Computed values

Crystal  Symmetry  Case  Theory  Remark  Surface energy [J/m2]
orthorhombic intermetallic GdNiAl₂  Cmcm  (041) facet  r2SCAN  -  1.46
rhombohedral cadmium tin arsenide (CdSn₂As₂)  R-3m  (01-18) facet  r2SCAN+rVV10  -  0.62
orthorhombic sodium barium iodide (Na₅BaI₇)  Cmcm  (011) facet  r2SCAN+rVV10  -  0.28
rhombohedral magnesium yttrium copper germanide (Mg₂YCu₂Ge₂)  R-3m  (11-20) facet, 10.5 Å thick layer  BEEF-vdW  doubtful: it includes the strain energy of another functional's geometry  1.03